Computed values

| Compound | Symmetry | Theory | Result |
|---|---|---|---|
| GeSb2O7 | C2221, orthorhombic | r²SCAN+rVV10 | unit cell volume (40 atoms) 426.8 Å³ |
| RbAgGeF6 | P312, trigonal | r2SCAN meta-GGA | unit cell volume 163.6 Å³; number of atoms in the cell 9; volume per atom 18.18 Å³ |
| Hf2Pd3Zn | P-3m1, trigonal | r2SCAN meta-GGA | unit cell volume (Z = 1) 101.5 Å³ |
| Mg5Au | R32, rhombohedral | GGA-PBE | unit cell volume (hexagonal axes, Z = 3) 367.0 Å³ |
| YPt2In2 | P4/nmm, tetragonal | r2SCAN meta-GGA | unit cell volume (Z = 2) 213.7 Å³ |
| Cs3RbCd4O2Se4 | P1 | GGA-PBEsol | unit cell volume 395.6 Å³; number of atoms in the cell 14; volume per atom 28.26 Å³ |
| BaSrPt | I4mm, tetragonal | GGA-PBEsol | unit cell volume 206.2 Å³; number of atoms in the cell 6; volume per atom 34.36 Å³ |
| ordered CdSe0.5Te0.5 | R3m, rhombohedral | GGA-PBEsol | unit cell volume (hexagonal axes, 12 atoms) 373.9 Å³; volume per atom 31.16 Å³ |
| RbLiH2I4 | I222, orthorhombic | HSE06 hybrid DFT | unit cell volume 573.9 Å³; number of formula units Z 2 |
| La4PdCoO8 | C2/m, monoclinic | MACE-MPA-0 (machine-learned potential) | unit cell volume (28 atoms) 427.3 Å³ |
| HfBeC | P63/mmc, hexagonal | r2SCAN meta-GGA | unit cell volume (Z = 2) 60.00 Å³; volume per atom 10.00 Å³ |
| Ca2Pt3O8 | R-3m, rhombohedral | GGA-PBE | unit cell volume (hexagonal axes) 559.6 Å³; number of formula units Z 3 |